Simulation summary

LDA predicts that B20 RuGe has a volume of the conventional unit cell of 111.5 Å³ and a number of atoms in the cell of 8. PBEsol gives SnGe$_3$ (P3m1) a volume of the conventional unit cell of 102.8 Å³ and a number of formula units Z of 1.